DFT results

PBEsol0+SOC gives SnHg2ZnS4 (space group I-42m) a volume of 25 Å³ per atom.